Task: estimate the r²SCAN result for Y₂PdPt₃Si₄ (P4̄m2, No. 115).
Answer: main component Vzz of the EFG tensor at Y 2.67 ×10²¹ V/m², yttrium electric field gradient (EFG) asymmetry parameter 0.24, main component Vzz of the EFG tensor at Pd 1.76 ×10²¹ V/m², palladium electric field gradient (EFG) asymmetry parameter 0.00, Pd quadrupolar coupling magnitude 28.1 MHz and highest Pd NQR frequency 8.43 MHz

Q: What does r²SCAN give for FeNiRh (I4mm, No. 107)?
A: The main component Vzz of the EFG tensor at Rh is 3.42 ×10²¹ V/m² and the rhodium electric field gradient (EFG) asymmetry parameter is 0.00.